DFT results

compound, space group, case, theory, result
PbGaO2Cl, "P21/m, No. 11", -, r2SCAN+rVV10, "electrons per atom (filled shells, Ga 4p) 0.8; band centre from the valence band top (filled shells, Ga 4p) -3.47 eV; electrons per atom (filled shells, O 2p) 4.9; band centre from the valence band top (filled shells, O 2p) -2.45 eV; electrons per atom (filled shells, Cl 3p) 5.4; band centre from the valence band top (filled shells, Cl 3p) -2.01 eV"
BaCu, R-3m, "(11-20) surface, 6.6 Å film", PBEsol, surface energy 0.58 J/m2
Zr6NiAs2, "P-62m, No. 189", -, r²SCAN, volume 19.5 Å³/atom
monoclinic FeAsO4, -, 300 K, r2SCAN+U, frequency below which heat is carried in 100 nm grains (50%) 68 cm-1; frequency below which heat is carried in 100 nm grains (90%) 210 cm-1